Calculated properties

crystal, symmetry, method, remark, result
BiLa2Sb4, No. 115, r2SCAN+rVV10, -, cell volume (7 atoms) 226.8 Å³
magnesite (magnesium carbonate), -, PBE+D3, -, "unit cell volume (hexagonal axes, 30 atoms) 282.9 Å³"
CNTiV, No. 109, mBEEF, -, volume of the conventional unit cell (Z = 4) 147.8 Å³; volume per atom 9.237 Å³
C4NbV4, No. 87, HSE06, -, unit cell volume (Z = 2) 182.0 Å³; volume per atom 10.11 Å³
AgAl2CuS4, No. 82, PBEsol, -, unit cell volume 309.0 Å³; number of formula units Z 2; volume per atom 19.31 Å³
CsCl-type AgY, -, vdW-DF2, -, unit-cell volume 50.92 Å³; number of atoms in the cell 2; volume per atom 25.46 Å³
EuCm3V4O16, No. 21, r2SCAN, -, unit cell volume 680.2 Å³; number of atoms in the cell 48; volume per atom 14.17 Å³
Mn2NZn2, No. 65, PBEsol, not the ground state, volume of the conventional unit cell (10 atoms) 111.9 Å³; volume per atom 11.19 Å³
AuSiY, No. 194, PBE, -, cell volume V (6 atoms) 125.1 Å³; volume per atom 20.85 Å³
O4SnTi, No. 119, r2SCAN, -, unit-cell volume (12 atoms) 152.2 Å³
Po2Rb3SeTaTe, No. 8, r2SCAN, -, cell volume V (Z = 2) 697.0 Å³
Co2InSc, No. 225, OFR2, -, unit cell volume 229.6 Å³; number of formula units Z 4; volume per atom 14.35 Å³